Simulation summary

compound, symmetry, functional, result
AlHTe, "P6₃/mmc, No. 194", r2SCAN+rVV10, cell volume V 123.8 Å³; number of atoms in the cell 6
Fe4CoGa, P4/mmm, r²SCAN, unit cell volume 71.52 Å³; number of atoms in the cell 6